* TiFe [Pm-3m]: r²SCAN+rVV10 bulk elastic modulus 211 GPa
* yttrium iron garnet (Y3Fe5O12): DFT (r2SCAN) bulk elastic modulus 165 GPa; vs observed: bulk modulus = 163.1 GPa (garnet, single crystal, 298 K, from single-crystal stiffnesses)